Computed values

crystal, symmetry, method, result
MnIrPtAl, I-4m2, DFT-r2SCAN, states at the Fermi level per eV per atom of its element (Mn 3d) 0.14; states at the Fermi level per eV per atom of its element (Ir 5d) 0.24; states at the Fermi level per eV per atom of its element (Pt 5d) 0.13; states at the Fermi level per eV per atom of its element (Al 3p) 0.13
monoclinic Na₃Pu₂S₆Zr, C2/m, DFT-r2SCAN, states at the Fermi level per eV per atom of its element (Pu 6d) 0.19; states at the Fermi level per eV per atom of its element (Pu 5f) 1.41; states at the Fermi level per eV per atom of its element (Zr 4d) 0.89; states at the Fermi level per eV per atom of its element (S 3p) 0.040
orthorhombic BiLa₆Si₂, Immm, DFT-r2SCAN, states at the Fermi level per eV per atom of its element (La 5d) 0.83; states at the Fermi level per eV per atom of its element (La 4f) 0.077; states at the Fermi level per eV per atom of its element (Si 3p) 0.14; states at the Fermi level per eV per atom of its element (Bi 6s) 0.007; states at the Fermi level per eV per atom of its element (Bi 6p) 0.083
Bi2Te, P-3m1, r2SCAN+rVV10, states at the Fermi level per eV per atom of its element (Bi 6s) 0.003; states at the Fermi level per eV per atom of its element (Bi 6p) 0.046; states at the Fermi level per eV per atom of its element (Te 5s) 0.008; states at the Fermi level per eV per atom of its element (Te 5p) 0.017